First-principles data

magnesium hafnium nitride (MgHf2N3) (Immm, no. 71)
functional: r²SCAN
net moment: 0.00 μB/formula unit

TaFePd6 intermetallic (P4/mmm, no. 123)
functional: r²SCAN
net moment: 0.00 μB/formula unit

zirconium ruthenium rhodium boride (Zr3Ru2Rh4B6) (P1, no. 1)
functional: r²SCAN
remark: the magnetic order is undecided
net moment: 0.34 μB/formula unit

Rh4Co5 (I4/mmm)
functional: HISS
net moment: 14.39 μB/formula unit

MnBi2S4 (R-3m)
functional: TPSS
remark: another spin order may be lower
net moment: 5.00 μB/formula unit

Hf5Co2Bi2 intermetallic (Cmce, no. 64)
functional: r²SCAN
net moment: 0.00 μB/formula unit

SrLaCd intermetallic (P4/mbm, no. 127)
functional: r²SCAN
net moment: 0.00 μB/formula unit

rubidium platinum phosphide (RbPt4P) (P3m1, no. 156)
functional: r²SCAN
net moment: 0.00 μB/formula unit

CoRu2Ni2 (I4mm)
functional: PBEsol
remark: doubtful; another spin order may be lower
net moment: 1.18 μB/formula unit

Ni3Pd2Ag3 intermetallic (C2, no. 5)
functional: r²SCAN
remark: another spin order may be lower
net moment: 2.30 μB/formula unit

WTeO6 (R-3, no. 148)
functional: r2SCAN+U+rVV10
net moment: 0.00 μB/formula unit

CoRu3Ni4 (P4/mmm)
functional: PBEsol
remark: another spin order may be lower
net moment: 2.68 μB/formula unit

calcium manganese oxide (Ca3Mn2O7) (Cmcm, no. 63)
functional: PBE
remark: other calculations of this phase find no net moment
net moment: 6.0 μB/formula unit

Ir3Te (P4/nmm)
functional: r²SCAN
net moment: 0.00 μB/formula unit

antiperovskite La3InO
functional: optB86b-vdW
net moment: 0.00 μB/formula unit

Ir2CoAl3 intermetallic (C2/m, no. 12)
functional: PBEsol
net moment: 0.12 μB/formula unit

Hf4SbTe3 (P-6m2, no. 187)
functional: LDA
net moment: 0.00 μB/formula unit

sodium thallium sulfide (NaTlS2) (R-3m, no. 166)
functional: r²SCAN
net moment: 0.00 μB/formula unit

potassium palladium oxide (KPd3O6) (C2/m, no. 12)
functional: HSE06+D3
net moment: 0.00 μB/formula unit

Fe14CoPd intermetallic (Pm-3m, no. 221)
functional: PBE
remark: another spin order may be lower
net moment: 37.41 μB/formula unit

manganese cobalt silicide (MnCoSi) (P6_3/mmc, no. 194)
functional: PBEsol
remark: other calculations of this phase find no net moment
net moment: 2.44 μB/formula unit

sodium calcium palladium germanide (NaCaPd6Ge) (R3m, no. 160)
functional: r²SCAN
net moment: 0.00 μB/formula unit

potassium copper aluminum fluoride (K3Cu3AlF12) (R-3m, no. 166)
functional: r2SCAN+rVV10
remark: the magnetic order is undecided
net moment: 1.00 μB/formula unit

GdNb2B2H4 (Cmmm, no. 65)
functional: r²SCAN
net moment: 0.00 μB/formula unit

Mn3SeS2 (P-62m, no. 189)
functional: r2SCAN+rVV10
net moment: 0.00 μB/formula unit

sodium cadmium selenide (Na2CdSe2) (P-4m2, no. 115)
functional: r2SCAN+rVV10
net moment: 0.00 μB/formula unit

Fe2CoNi intermetallic (P4/mmm, no. 123)
functional: PBEsol
net moment: 7.29 μB/formula unit

FeRhNi2 (Pmm2)
functional: optB86b-vdW
remark: another spin order may be lower
net moment: 4.71 μB/formula unit

Sm2Pd2Cd intermetallic (P4/mbm, no. 127)
functional: r2SCAN+rVV10
remark: 4f moments left out
net moment: 0.00 μB/formula unit

CeCuGa (P-62m)
functional: PBE
net moment: 0.00 μB/formula unit

lithium manganese phosphide (Li2MnP) (P4/nmm, no. 129)
functional: r²SCAN
net moment: 0.00 μB/formula unit

Hf2CoGa8 intermetallic (P4/mmm, no. 123)
functional: BEEF-vdW
net moment: 0.00 μB/formula unit